Computed values

Q: What does r2SCAN+U give for monoclinic cobalt metaphosphate (CoP2O6) (C2/c)?
A: The vibrational contribution to the entropy at 50 K is 9.0 J/(mol K), the vibrational contribution to the entropy at 100 K is 35.1 J/(mol K), the vibrational contribution to the entropy at 200 K is 91.8 J/(mol K), the vibrational contribution to the entropy at 298 K is 142.2 J/(mol K), the vibrational contribution to the entropy at 600 K is 260.1 J/(mol K) and the vibrational contribution to the entropy at 1000 K is 362.7 J/(mol K).